Simulation summary

1T-LiTiS$_{2}$ by DFT-PBEsol -> cell volume V 61.42 Å³, number of formula units Z 1
Na$_{2}$CN$_{2}$ (space group C2/m) by HSE12s -> conventional cell volume (Z = 2) 129.5 Å³, volume per atom 12.95 Å³
Ti$_{4}$Ru$_{3}$Cu (space group Fmmm) by PET-OMAD-S (machine-learned potential) -> unit cell volume (64 atoms) 902.3 Å³
BaPd$_{5}$ (space group P6/mmm) by PET-MAD-S 1.6 (machine-learned potential) -> conventional cell volume (6 atoms) 115.6 Å³
RbNaAgP (space group P21/m) by r2SCAN+rVV10 -> unit cell volume (8 atoms) 218.0 Å³
In$_{4}$NAs$_{3}$ (space group P3m1) by GFN1-xTB (tight binding) -> volume of the conventional unit cell 198.1 Å³, number of atoms in the cell 8
InAl3P4 (space group P-4m2) by DFT-PBEsol -> cell volume V 172.7 Å³, number of formula units Z 1
AlB2-type VB2 (space group P6/mmm) by DFT-PBE -> unit cell volume (Z = 1) 23.53 Å³
CsPbLuF$_{6}$ (space group P3m1) by DFT-r2SCAN -> cell volume 156.8 Å³, number of formula units Z 1, volume per atom 17.42 Å³
Cd$_{3}$HgSe$_{3}$Te (space group P3m1) by DFT-PBEsol -> cell volume 237.7 Å³, number of formula units Z 1
MgCdO$_{2}$ (space group R3m) by DFT-PBEsol -> unit-cell volume (hexagonal axes) 167.8 Å³, number of formula units Z 3
Cd$_{5}$Se$_{2}$Te$_{3}$ (space group R3m) by PET-OMAD-S+D3(BJ) (machine-learned potential) -> unit-cell volume (hexagonal axes, 30 atoms) 917.8 Å³, volume per atom 30.59 Å³